rhombohedral KB₂AsO₆ in R3̄ (on the lattice of KB2SbO6) was studied in DFT-r2SCAN, where its elastic constant C33 equals 39.41 GPa, its elastic constant C44 equals 17.83 GPa and its Poisson's ratio (Hill average) equals 0.164. Within DFT-r2SCAN, tetragonal SrY₃Mg₄ in P4/mmm is found to have an elastic constant C33 of 49.09 GPa, an elastic constant C44 of 34.16 GPa, a Poisson's ratio (Hill average) of 0.257, a longitudinal speed of sound in a polycrystal of 4.533 km/s, a transverse speed of sound in a polycrystal of 2.593 km/s and an elastic Debye temperature of 277.1 K.